Computed values

| formula | symmetry | case | functional | remark | result |
|---|---|---|---|---|---|
| tetragonal CoGa2 (101) | P4/mmm | - | r²SCAN | - | γ_surf 1.53 J m-2 |
| orthorhombic BGaN2 | Aem2 | under an applied pressure of 1 GPa | DFT-LDA | - | electron effective mass 0.69 mₑ |
| monoclinic GdKSe4Si | P21 | - | r2SCAN+rVV10 | - | spacing between the uppermost valence band and the next one of like spin 0.04 eV |
| monoclinic Ag2AsBa6 | P21/c | - | r²SCAN | - | Vzz(Ag) 4.57 ×10²¹ V/m²; (Vxx − Vyy)/Vzz at the Ag site 0.87; Vzz(As) -2.00 ×10²¹ V/m²; (Vxx − Vyy)/Vzz at the As site 0.50; unsigned quadrupole coupling constant (QCC) of As 15.1 MHz; highest nuclear quadrupole resonance frequency of arsenic 7.85 MHz |
| triclinic C19H14O2 | P-1 | - | r2SCAN+rVV10 | - | calculated Eg^dir 3.59 eV |
| distorted inverse spinel CuLiO4V | - | - | r²SCAN | - | hull distance 5 meV/atom; cohesive energy Ec 5.10 eV atom⁻¹; ρ 4.34 g/cm^3 |
| monoclinic AsMo2S2 | P21/m | - | r²SCAN | - | PDOS(EF) of molybdenum 4d orbitals per eV per atom of Mo 0.55; PDOS(EF) of arsenic 4s orbitals per eV per atom of As 0.007; PDOS(EF) of arsenic 4p orbitals per eV per atom of As 0.22; PDOS(EF) of sulfur 3p orbitals per eV per atom of S 0.10 |
| hexagonal AcCl3 | P63/m | - | r2SCAN+rVV10 | - | electron DOS mass mde 0.85 mₑ; conduction-band effective DOS at room temperature 2e+19 per cm³; CB1–CB2 separation 0.58 eV; hole mass 2.7 mₑ; density of states effective mass of holes 6.5 mₑ; Nv at room temperature 4.2e+20 per cm³ |
| triclinic AmBaBiCaO6 | P-1 | - | r²SCAN | - | Am 6d orbital occupancy per atom 1.6; barycentre of the filled part of the Am 6d band referenced to the valence band edge Ev -3.48 eV; Am 5f orbital occupancy per atom 5.9; barycentre of the filled part of the Am 5f band referenced to the valence band edge Ev -1.29 eV; O 2p orbital occupancy per atom 4.9; barycentre of the filled part of the O 2p band referenced to the valence band edge Ev -2.59 eV |
| rhombohedral Cl6SnZn | R-3 | biaxially strained by -1.5% in the (0001) plane | HSE | - | calculated energy band gap 3.23 eV |
| AlB2-type BaGa2 | P6/mmm | (11-20) surface, 13.1 Å film | vdW-DF-cx | - | E_vac − EF 2.58 eV |
| monoclinic Ca2Cs3S6U | C2/m | - | r2SCAN+rVV10 | - | magnetic moment on the uranium atom 1.21 μB |
| 3C-CSi | F-43m | interstitial nickel atom, growth conditions most conducive to defect formation | r2SCAN with HSE06 band edges | further charges may be stable | defect formation energy at the valence band maximum (q = +2) 3.33 eV; defect formation energy at the valence band maximum (q = +1) 3.51 eV; defect formation energy at the valence band maximum (q = 0) 4.20 eV |
| monoclinic AmB4O12Sc3 | C2 | - | r2SCAN shifted to the HSE06 gap | - | RI (long-wavelength limit) 1.77; high-frequency dielectric constant 3.14; n at 589 nm 1.79; long-wavelength birefringence 0.062; double refraction for 589 nm light 0.065; Abbe number 56 |
| rhombohedral CuLa2O6Rh | R-3 | - | r2SCAN shifted to the HSE06 gap | - | refractive index perpendicular to the c axis at 589 nm 0.54; refractive index along the c axis at 589 nm 0.43 |
| monoclinic Cl2F2V | P2/c | under an applied pressure of 3 GPa | r2SCAN+D3(BJ) | - | maximum local spin moment 0.905 μB |
| TlNiAlF6 | P312 | - | r2SCAN+U | - | Vzz(Tl) -9.29 ×10²¹ V/m²; (Vxx − Vyy)/Vzz at the Tl site 0.00; Vzz(Ni) 0.84 ×10²¹ V/m²; (Vxx − Vyy)/Vzz at the Ni site 0.00; unsigned quadrupole coupling constant (QCC) of Ni 3.27 MHz; highest nuclear quadrupole resonance frequency of nickel 1.64 MHz |
| monoclinic Ca2InPd2 | C2/c | - | r2SCAN, at 300 K with vibrations | - | phonon-corrected volume V at room temperature from the r2SCAN meta-GGA 23.27 Å³/atom |
| rhombohedral CaEuO8U2 | R-3m | - | r²SCAN | - | volume per atom 13.0 Å³/atom |
| Sr2Rh4ZnGe3 | P-4m2 | - | r²SCAN | - | elastic shear modulus 44.9 GPa; elastic modulus 119 GPa; Poisson's ratio 0.33; ρ 7.77 g/cm^3; bulk modulus B 117 GPa; A^U 0.18 |
| sigma-phase AlNb2 (110) | - | top layer Nb6Al2, then 2 Al and, on the other side, top layer 2 Al, then Nb | r²SCAN | - | mean E_surf 2.28 J m-2; half the trace of the mean surface stress tensor (tensile positive) 1.5 N/m |
| orthorhombic Cu5Sn4 | Pmm2 | slab: large | r²SCAN | +0.49 eV on another face | r²SCAN adsorption energy difference ΔE_H − ΔE_CO 0.89 eV |
| monoclinic Ac2LaNa3S6 | C2/m | - | r2SCAN+rVV10 shifted to the HSE06 gap | - | lowest photon energy with direct absorption coefficient α_dir ≥ 1 μm⁻¹ 3.85 eV; calculated energy difference ΔE (absorption onset minus band gap) 0.35 eV; lowest photon energy with direct absorption coefficient α_dir ≥ 10 μm⁻¹ 3.94 eV; direct contribution to the absorption coefficient at 589 nm 0.00 per μm; ideal solar cell efficiency for a 0.5 μm thick absorber with direct absorption only 0.2 % |
| orthorhombic AsO2Rb | Pbcm | - | r²SCAN | - | mean Bader charge on rubidium atoms 0.86 e; mean Bader charge on arsenic atoms 1.67 e; mean Bader charge on oxygen atoms -1.27 e |
| Ca4Cu3In | Pmm2 | - | r²SCAN | - | imaginary part of the dielectric constant due to interband transitions at 0.5 eV 84; imaginary part of the dielectric constant due to interband transitions at 0.75 eV 43; imaginary part of the dielectric constant due to interband transitions at 1 eV 25; imaginary part of the dielectric constant due to interband transitions at 1.25 eV 19; imaginary part of the dielectric constant due to interband transitions at 1.5 eV 16; imaginary part of the dielectric constant due to interband transitions at 2 eV 8.4 |
| orthorhombic C4H9NS3 | P212121 | - | HSE06+D3 | - | calculated energy band gap 2.64 eV |
| Sc3PdGaAl2Ge2 | Amm2 | - | r²SCAN | - | ρλ figure of merit along the worst transport axis 29.7 ×10⁻¹⁶ Ω m² |
| orthorhombic K2MnS2 | Ibam | - | r2SCAN+rVV10 | - | unsigned quadrupole coupling constant (QCC) of Mn 14.4 MHz; highest nuclear quadrupole resonance frequency of manganese 4.22 MHz; Vzz(S) -2.81 ×10²¹ V/m²; (Vxx − Vyy)/Vzz at the S site 0.28; unsigned quadrupole coupling constant (QCC) of S 4.72 MHz; highest nuclear quadrupole resonance frequency of sulfur 2.39 MHz |
| orthorhombic La6Si2Zn | Immm | - | r²SCAN | - | imaginary part of the dielectric constant due to interband transitions at 3 eV 10; imaginary part of the dielectric constant due to interband transitions at 5 eV 5.6 |
| triclinic CdGe2O5 | P-1 | at T = 600 K | r²SCAN | - | phonon thermal conductivity in the a direction inside one 100 nm grain 2.1 W/(m·K); b-axis lattice thermal conductivity of a single 100 nm grain 1.9 W/(m·K); grain-interior phonon thermal conductivity parallel to c at 100 nm grain size 1.9 W/(m·K) |
| Ti3Ni2Ir2 | C2/m | - | r²SCAN | - | ⟨V_Bader⟩(Ti) 9.3 Å3; ⟨V_Bader⟩(Ni) 13.7 Å3; ⟨V_Bader⟩(Ir) 20.5 Å3 |
| orthorhombic BiF5N2 | Immm | - | r2SCAN+rVV10 and r2SCAN | - | frequency of the strongest IR mode 437 cm⁻¹; intensity of the strongest IR band 424 km/mol; infrared intensity sum 1029 km/mol; highest polar LO phonon frequency 625 cm⁻¹ |